- SrHfTeO6 (space group P-31c), holes: r2SCAN with spin–orbit coupling highest power factor over relaxation time (300 K) 9.8 ×10¹⁰ W/(m K² s), highest power factor over relaxation time (600 K) 12 ×10¹⁰ W/(m K² s), highest power factor over relaxation time (900 K) 12 ×10¹⁰ W/(m K² s)